Simulation summary

We ran r2SCAN+rVV10 on RbPaSe3 (I4/mcm) and found that its unit cell volume is 641.6 Å³, its number of formula units Z is 4 and its volume per atom is 32.08 Å³.
We ran DFT (r2SCAN) on Nb₂Pd₉Pt (#123) and found that its unit cell volume (12 atoms) is 182.5 Å³.
We ran r2SCAN+rVV10 on CuMg₂BSe₄ (#7) and found that its unit cell volume is 337.8 Å³ and its number of atoms in the cell is 16.
We ran vdW-DF3-opt2 on CaHfPt₂Sn (#119) and found that its unit cell volume (Z = 2) is 217.5 Å³.
When copper(I) selenide (Cu₂Se) (#164) is calculated with WC, the cell volume is 45.89 Å³ and the number of atoms in the cell is 3.
We ran DFT (LDA) on Pd₂In₃ (#164) and found that its cell volume (Z = 1) is 94.95 Å³ and its volume per atom is 18.99 Å³.
We ran DFT (PBEsol) on AlB2-type niobium diboride and found that its conventional cell volume (3 atoms) is 27.29 Å³.
We ran DFT (LDA) on In₂SeS (#8) and found that its unit cell volume is 186.1 Å³ and its number of formula units Z is 2.
We ran DFT (LDA) on BaMg₂Bi₂ (#164) and found that its cell volume (5 atoms) is 162.8 Å³.
We ran DFT (PBE) on CaAuSi (#44) and found that its cell volume V (Z = 4) is 244.8 Å³ and its volume per atom is 20.40 Å³.
When Ta8Si (I4/mmm) is calculated with DFT (r2SCAN), the unit-cell volume is 315.3 Å³ and the number of formula units Z is 2.
When Zn3Sb2 (C2/m) is calculated with DFT (r2SCAN), the unit cell volume is 506.9 Å³ and the number of atoms in the cell is 20.
When NbPdSi (#62) is calculated with DFT (r2SCAN), the unit-cell volume is 180.7 Å³, the number of atoms in the cell is 12 and the volume per atom is 15.06 Å³.
When Rb₂TlInCl₆ (#14) is calculated with r2SCAN+rVV10, the unit cell volume is 619.8 Å³ and the number of atoms in the cell is 20.
When C₇H₆BrN₃O₄S₂ (#1) is calculated with r2SCAN+D3(BJ), the volume of the conventional unit cell is 261.2 Å³ and the number of atoms in the cell is 23.
When RbTa₃O₆ (#189) is calculated with r2SCAN+rVV10, the conventional cell volume is 158.4 Å³ and the number of formula units Z is 1.
We ran DFT (r2SCAN) on YInS₃ (#11) and found that its cell volume is 278.2 Å³ and its number of formula units Z is 2.
When Sr₅P₂O₂ (#55) is calculated with DFT (r2SCAN), the conventional cell volume (Z = 2) is 443.3 Å³ and the volume per atom is 24.63 Å³.
When CuFe₆Ga₂Ge₂Te₆ (#164) is calculated with DFT (r2SCAN), the unit cell volume (Z = 1) is 369.8 Å³.
We ran r2SCAN+rVV10 on TaNbSb₂ (#11) and found that its unit-cell volume (8 atoms) is 169.0 Å³.
When HfMoC (#157) is calculated with WC, the unit cell volume is 124.4 Å³ and the number of atoms in the cell is 9.
When Cu₅Co₄Ni (#123) is calculated with EAM (force field) (remark: doubtful: it relaxed to a cell whose proportions differ from the given one's by over 8%), the conventional cell volume (Z = 1) is 116.9 Å³ and the volume per atom is 11.69 Å³.
When ZrAu₂ (#139) is calculated with DFT (r2SCAN), the cell volume is 112.6 Å³ and the number of formula units Z is 2.
When LiYPo₂ (#166) is calculated with PET-MAD-S 1.6 (machine-learned potential), the unit cell volume (hexagonal axes) is 367.4 Å³ and the number of formula units Z is 3.